crystal & space group & functional & result \\
\hline
C18H14F2N2Si & P-1 & r2SCAN+rVV10 & average net Bader charge per N atom -0.56 e; average net Bader charge per H atom 0.07 e; average net Bader charge per Si atom 3.14 e; average net Bader charge per C atom -0.06 e; average net Bader charge per F atom -0.88 e \\
Zr2Mo4In3C3 & C2/c & r²SCAN & average net Bader charge per Zr atom 1.66 e; average net Bader charge per Mo atom 0.76 e; average net Bader charge per In atom -0.45 e; average net Bader charge per C atom -1.67 e \\
K4CuV5O15Cl & P4 & r2SCAN+U & average net Bader charge per K atom 0.89 e; average net Bader charge per Cu atom 1.32 e; average net Bader charge per V atom 2.28 e; average net Bader charge per O atom -1.03 e; average net Bader charge per Cl atom -0.76 e \\
Np2O2Cl5 & C2/m & r2SCAN+U & average net Bader charge per Np atom 2.57 e; average net Bader charge per O atom -1.03 e; average net Bader charge per Cl atom -0.61 e \\
CaPdAl & Pbcm & r²SCAN & average net Bader charge per Ca atom 1.34 e; average net Bader charge per Pd atom -2.34 e; average net Bader charge per Al atom 1.00 e \\
Ta6CoGa2 & P-62m & r²SCAN & average net Bader charge per Ta atom 0.65 e; average net Bader charge per Co atom -1.60 e; average net Bader charge per Ga atom -1.14 e \\
MgZrPd2Cu2Al2 & P-4m2 & r²SCAN & average net Bader charge per Mg atom 1.61 e; average net Bader charge per Zr atom 1.61 e; average net Bader charge per Pd atom -1.84 e; average net Bader charge per Cu atom -0.84 e; average net Bader charge per Al atom 1.07 e \\
Pd3Au2Zn2 & R-3m & r²SCAN & average net Bader charge per Pd atom -0.24 e; average net Bader charge per Au atom -0.21 e; average net Bader charge per Zn atom 0.57 e \\
AgTe2Se3 & Immm & r2SCAN+rVV10 & average net Bader charge per Ag atom 0.39 e; average net Bader charge per Te atom 0.32 e; average net Bader charge per Se atom -0.34 e \\
AcPt2Si2 & P4/nmm & r²SCAN & average net Bader charge per Ac atom 1.79 e; average net Bader charge per Pt atom -1.48 e; average net Bader charge per Si atom 0.58 e \\
RbVO(P2O7) & P21/c & r²SCAN & average net Bader charge per Rb atom 0.92 e; average net Bader charge per V atom 2.39 e; average net Bader charge per P atom 3.87 e; average net Bader charge per O atom -1.38 e \\
LaCu2Al10 & Fmmm & r²SCAN & average net Bader charge per La atom 1.26 e; average net Bader charge per Cu atom -1.31 e; average net Bader charge per Al atom 0.14 e \\
Ba3HfV2O9 & C2 & r2SCAN+U & average net Bader charge per Ba atom 1.58 e; average net Bader charge per Hf atom 2.64 e; average net Bader charge per V atom 2.19 e; average net Bader charge per O atom -1.31 e \\
ZnIn2Ga8 & P4/mmm & r²SCAN & average net Bader charge per Zn atom -0.09 e; average net Bader charge per In atom 0.24 e; average net Bader charge per Ga atom -0.05 e \\
Sc2HI3 & C2/m & r2SCAN+rVV10 & average net Bader charge per Sc atom 1.48 e; average net Bader charge per H atom -0.91 e; average net Bader charge per I atom -0.68 e \\
Mn4O7F & P1 & r2SCAN+U & average net Bader charge per Mn atom 2.01 e; average net Bader charge per O atom -1.04 e; average net Bader charge per F atom -0.73 e \\